When the random-alloy phase of Cu1.083Ag1.917AsS4 (Pmn21) is calculated with r2SCAN meta-GGA, the mixing enthalpy is 14.6 meV atom⁻¹, the Ω (regular solution model) is 0.169 eV per shared site, the volumetric mass density is 4.77 g/cm³ and the excess volume over the linear Vegard interpolation between end members is -0.3 %. We ran r2SCAN+rVV10 on the random-alloy phase of Cd0.625Fe0.375Se (P63mc) and found that its mixing enthalpy is 17.3 meV atom⁻¹, its Ω (regular solution model) is 0.148 eV per shared site, its net spin magnetization is 0.00 Bohr magnetons per atom, its volumetric mass density is 5.43 g/cm³ and its excess volume over the linear Vegard interpolation between end members is 0.5 %. We ran r2SCAN+rVV10 on the random-alloy phase of Bi3.571Sb0.429GeTe7 (P-3m1) and found that its mixing enthalpy is 0.2 meV atom⁻¹, its Ω (regular solution model) is 0.007 eV per shared site, its volumetric mass density is 7.32 g/cm³ and its excess volume over the linear Vegard interpolation between end members is 0.1 %. We ran r2SCAN meta-GGA on the random-alloy phase of V3Ge0.25Al0.75 (Pm-3n) and found that its mixing enthalpy is 2.8 meV atom⁻¹, its Ω (regular solution model) is 0.060 eV per shared site, its net spin magnetization is 0.01 Bohr magnetons per atom, its volumetric mass density is 5.73 g/cm³ and its excess volume over the linear Vegard interpolation between end members is -0.9 %. We ran r2SCAN+rVV10 on the random-alloy phase of SnSe0.1Te0.9 (Pnma) and found that its mixing enthalpy is 3.7 meV atom⁻¹, its Ω (regular solution model) is 0.083 eV per shared site, its volumetric mass density is 6.31 g/cm³ and its excess volume over the linear Vegard interpolation between end members is 0.3 %. We ran r2SCAN+rVV10 on the random-alloy phase of Pb0.244Sr0.756Se (Fm-3m) and found that its mixing enthalpy is 5.3 meV atom⁻¹, its Ω (regular solution model) is 0.057 eV per shared site, its volumetric mass density is 5.40 g/cm³ and its excess volume over the linear Vegard interpolation between end members is 0.2 %. When a random alloy of CuAl0.5In0.5Se2 (I-42d) is calculated with r2SCAN meta-GGA, the mixing enthalpy is 6.4 meV atom⁻¹, the Ω (regular solution model) is 0.103 eV per shared site, the volumetric mass density is 5.27 g/cm³ and the excess volume over the linear Vegard interpolation between end members is -0.1 %. When the random-alloy phase of Cd0.636Zn0.364Se (P63mc) is calculated with r2SCAN+rVV10, the mixing enthalpy is 10.1 meV atom⁻¹, the Ω (regular solution model) is 0.088 eV per shared site, the volumetric mass density is 5.55 g/cm³ and the excess volume over the linear Vegard interpolation between end members is -0.3 %. We ran r2SCAN meta-GGA on the random-alloy phase of Al0.867Rh0.133P (F-43m) and found that its mixing enthalpy is 91.1 meV atom⁻¹, its Ω (regular solution model) is 1.578 eV per shared site, its volumetric mass density is 2.80 g/cm³ and its excess volume over the linear Vegard interpolation between end members is 0.2 %.